Calculated properties

formula; symmetry; case; theory; ΔE_f [eV/atom]
CdGaAsO; P1; non-spin-polarized; r²SCAN+rVV10; -0.94